{"formula": "TaNb2", "sg": "Cmcm", "xc": "PET-OMAD-S (machine-learned potential)", "volume of the unit cell [Å³]": 211.0, "number of formula units Z": 4}
{"formula": "Tl₅Br₄I", "sg": "C2/m, no. 12", "xc": "DFT (PBEsol)", "cell volume [Å³]": 724.7, "number of formula units Z": 2}
{"formula": "ordered GaSe₀.₅S₀.₅", "sg": "Pmn2₁, no. 31", "xc": "HSE06+D3", "unit cell volume [Å³]": 375.4, "number of atoms in the cell": 16, "volume per atom [Å³]": 23.46}
{"formula": "RuCaSrO₄", "sg": "I4mm, no. 107", "xc": "DFT (PBE)", "unit cell volume [Å³]": 186.7, "number of formula units Z": 2}
{"formula": "Lu2Cu6ScIn3O12", "sg": "R-3", "xc": "r2SCAN+U", "volume of the conventional unit cell (hexagonal axes) [Å³]": 1989, "number of atoms in the cell": 144}
{"formula": "In₃Cu₂Ge", "sg": "P-4m2, no. 115", "xc": "DFT (r2SCAN)", "unit-cell volume (Z = 1) [Å³]": 118.5, "volume per atom [Å³]": 19.75}
{"formula": "In₂Na₂SiGe₃O₁₂", "sg": "P1, no. 1", "xc": "DFT (PBEsol)", "unit cell volume [Å³]": 247.8, "number of formula units Z": 1}
{"formula": "Pt3Al", "sg": "I4/mcm", "xc": "DFT (r2SCAN)", "cell volume V [Å³]": 236.0, "number of formula units Z": 4, "volume per atom [Å³]": 14.75}